{"formula": "monoclinic Y₄SiTeSe₂", "sg": "P2/m", "xc": "r2SCAN+rVV10", "elastic constant (C11) [GPa]": 130, "elastic constant (C12) [GPa]": 39.0, "elastic constant (C13) [GPa]": 50.7, "elastic constant (C22) [GPa]": 134, "elastic constant (C23) [GPa]": 53.2, "elastic constant (C33) [GPa]": 118}
{"formula": "tetragonal Ba₂IrO₄", "sg": "I4/mmm", "xc": "r²SCAN", "mean Bader basin volume (Ba) [Å³]": 22.6, "mean Bader basin volume (Ir) [Å³]": 11.8, "mean Bader basin volume (O) [Å³]": 12.6}
{"formula": "hexagonal SrCuSb", "sg": "P6₃/mmc", "xc": "r2SCAN with spin–orbit coupling", "remark": "The undoped crystal's own electrons and holes change the coefficient by 10 μV/K or more up to 10¹⁹ per cm³ at 300 K, up to 10¹⁹ at 600 K and up to 10²⁰ at 900 K, and the second set's often at heavier doping and lower temperature too. Those values hang on the overlap, and on giving electrons and holes the same relaxation time. r2SCAN can close a real gap. HSE06 gives these bands a gap of 0.23 eV", "undoped conductivity over relaxation time (a, 300 K) [×10¹⁸ per Ω m s]": 4.0, "undoped conductivity over relaxation time (a, 600 K) [×10¹⁸ per Ω m s]": 8.3, "undoped conductivity over relaxation time (a, 900 K) [×10¹⁸ per Ω m s]": 14, "undoped conductivity over relaxation time (c, 300 K) [×10¹⁸ per Ω m s]": 0.91, "undoped conductivity over relaxation time (c, 600 K) [×10¹⁸ per Ω m s]": 2.0, "undoped conductivity over relaxation time (c, 900 K) [×10¹⁸ per Ω m s]": 3.5}
{"formula": "rhombohedral Y₃VO₆", "sg": "R3̄", "xc": "r²SCAN", "remark": "the magnetic order is undecided", "largest atomic moment [μB]": 1.58, "magnetisation [T]": 0.17, "lead of parallel spins over the best other order [meV per magnetic atom]": 0.0}
{"formula": "orthorhombic Sc₈AlInBi₂N₄", "sg": "Imm2", "case": "(001) biaxial strain, ε = +2%", "xc": "r²SCAN", "density of states within about 0.4 eV of the Fermi level [states/eV per atom]": 0.470, "energy relative to the unstrained cell [meV/atom]": 8.418, "mean in-plane stress, positive in tension [GPa]": 3.893}
{"formula": "hexagonal Nb₃In₆Si", "sg": "P6̄m2", "xc": "r²SCAN", "volume [Å³ per atom]": 21}
{"formula": "Li6PO5Br", "sg": "F-43m", "xc": "HSE06", "energy of formation [eV per atom]": -2.3}
{"formula": "Fe5Ir4", "sg": "R-3m", "xc": "r²SCAN", "density [g/cm³]": 14.65, "energy above competing phases [meV/atom]": 124, "cohesive energy [eV/atom]": 5.83, "states at Fermi level [per eV per atom]": 0.81}
{"formula": "tetragonal Zr₂RuPdSb₂", "sg": "I4̄2d", "xc": "r²SCAN", "electron Frohlich coupling": 0.362, "electron polaron binding [meV]": 11, "electron polaron mass [m_e]": 0.85, "hole Frohlich coupling": 0.344, "hole polaron binding [meV]": 10, "mean longitudinal polar phonon [meV]": 30}
{"formula": "rhombohedral CuInSeS", "sg": "R3m", "xc": "r²SCAN", "remark": "may be too low, without LO-TO splitting", "highest phonon frequency [cm-1]": 285}
{"formula": "trigonal PbMnVCl₆", "sg": "P3̄1c", "xc": "r2SCAN+U+rVV10", "energy above hull [meV/atom]": 26, "density [g/cm³]": 3.88, "formation energy with spin-orbit coupling [eV/atom]": -1.488}
{"formula": "orthorhombic Mn₂FeIrP₂", "sg": "Pmc2₁", "xc": "r²SCAN", "largest atomic moment [μB]": 3.71, "magnetisation [T]": 0.00, "size of the spin polarisation at Fermi level [%]": 0.00, "lead of parallel spins over the best other order [meV per magnetic atom]": -9}
{"formula": "cubic TiIr₃ (100) on a cubic Cu₃NbSe₄ (100) substrate", "xc": "r2SCAN+rVV10 with HSE06 band edges", "remark": "this method failed a lab check: a barrier's change between two metals on one substrate", "electron barrier [eV]": 0.669, "hole barrier [eV]": 1.48}
{"formula": "monoclinic Ba₂SrIrO₆", "sg": "C2/m", "case": "T = 300 K", "xc": "r²SCAN", "frequency below which heat is carried (50%) [cm-1]": 57, "frequency below which heat is carried (90%) [cm-1]": 244}
{"formula": "Sc2MgPt4Ga", "sg": "P4/mmm", "xc": "r²SCAN", "states at the Fermi level per eV per atom of its element (Sc 3d)": 0.51, "states at the Fermi level per eV per atom of its element (Pt 5d)": 0.18, "states at the Fermi level per eV per atom of its element (Ga 4s)": 0.059, "states at the Fermi level per eV per atom of its element (Ga 4p)": 0.34}
{"formula": "Y4Rh3Si", "sg": "Pmm2", "xc": "r²SCAN", "unscreened plasma energy of free electrons [eV]": 2.27, "least unscreened plasma energy over polarisations [eV]": 1.36, "lowest plasmon [eV]": 13.36, "plasmonic quality −ε1/ε2 at 633 nm": 0.13, "sunlight absorbed by an opaque piece [%]": 41, "daylight through a 10 nm film [%]": 22}